Calculated properties

Sr<sub>3</sub>DyRhO<sub>6</sub> [R-3c], for T = 600 K; r2SCAN; frequency below which phonons contribute 50% of κ<sub>L</sub> in 100 nm grains: 76 cm^-1; frequency below which phonons contribute 90% of κ<sub>L</sub> in 100 nm grains: 202 cm^-1